Simulation summary

Compound	Symmetry	Theory	Remark	Result
SrCaSi3	Cmcm	r²SCAN	-	conventional cell volume (Z = 4) 462.0 Å³
BaIrGeO6	P312	PBEsol	doubtful	conventional cell volume 130.3 Å³; number of atoms in the cell 9
FrK2Au3Bi2	R-3m	PBEsol	-	conventional cell volume (hexagonal axes) 770.5 Å³; number of atoms in the cell 24; volume per atom 32.10 Å³
wurtzite InAs	-	SevenNet-0+D3(BJ) (machine-learned potential)	-	conventional cell volume 113.6 Å³; number of atoms in the cell 4
NaZn2AlSe4	Fmm2	N12	-	conventional cell volume 774.3 Å³; number of atoms in the cell 32
Y2ZrN3	P-3m1	PET-OMAD-S (machine-learned potential)	-	conventional cell volume 79.71 Å³; number of formula units Z 1
HfMoSi	Ima2	revTPSS	-	conventional cell volume 192.8 Å³; number of formula units Z 4
AgVO3	Fd-3m	PBE	-	conventional cell volume (80 atoms) 991.0 Å³
TiNbW2Co8	P3m1	PBEsol	-	conventional cell volume 141.2 Å³; number of atoms in the cell 12
cristobalite-type GeO2	P41212	MACE-MPA-0 (machine-learned potential)	-	conventional cell volume (12 atoms) 193.2 Å³
InSc4N5	R-3m	r²SCAN	-	conventional cell volume (hexagonal axes, 30 atoms) 351.4 Å³; volume per atom 11.71 Å³
AlB3Sb4	Imm2	PBE+D3(BJ)	-	conventional cell volume (Z = 2) 365.3 Å³
Ta4Pt	Fmmm	PBEsol	-	conventional cell volume 341.4 Å³; number of formula units Z 4; volume per atom 17.07 Å³
SrMgZnSn2	P4/nmm	r²SCAN	-	conventional cell volume 260.2 Å³; number of atoms in the cell 10; volume per atom 26.02 Å³
In2Al4P3As3	P3m1	HSE06	-	conventional cell volume (Z = 1) 280.8 Å³
RuHg3	Pm-3m	r²SCAN	-	conventional cell volume (Z = 1) 74.56 Å³